First-principles data

amorphous SiO2/largely crystalline HfO2 with a layer of Gd-B oxide containing 75% Gd and 25% B was studied in r²SCAN with HSE06's opening (remark: a learned potential made the glass; 4f levels left out), where its calculated slab E_g equals 4.929 eV.
Within r²SCAN with HSE06's opening, amorphous SiO2/largely crystalline HfO2 with a layer of Tm-Zr oxide containing 50% Tm and 50% Zr (remark: a learned potential made the glass; 4f levels left out) is found to have a calculated slab E_g of 5.038 eV.
Within r²SCAN with HSE06's opening, amorphous SiO2/largely crystalline HfO2 with a layer of Ti-Pr oxide containing 75% Ti and 25% Pr (remark: a learned potential made the glass; 4f levels left out) is found to have a calculated slab E_g of 4.311 eV.
amorphous SiO2/largely crystalline HfO2 with an oxide layer of 50% Ca and 50% V was studied in r²SCAN with HSE06's opening (remark: a learned potential made the glass), where its calculated slab E_g equals 3.163 eV.
Within r²SCAN with HSE06's opening, amorphous SiO2/largely crystalline HfO2 with an oxide layer of Li, at 3.6×10¹⁴ cations/cm² (remark: a learned potential made the glass; this method failed its lab check) is found to have a calculated slab E_g of 4.951 eV.
amorphous SiO2/predominantly crystalline HfO2 with an oxide layer of 50% barium and 50% magnesium at 10.9×10¹⁴ cations/cm² was studied in r²SCAN with HSE06's opening (remark: a learned potential made the glass; this method failed its lab check), where its calculated slab E_g equals 4.540 eV.
amorphous SiO2/largely crystalline HfO2 with a layer of La-Lu oxide containing 75% La and 25% Lu was studied in r²SCAN with HSE06's opening (remark: a learned potential made the glass), where its calculated slab E_g equals 5.000 eV.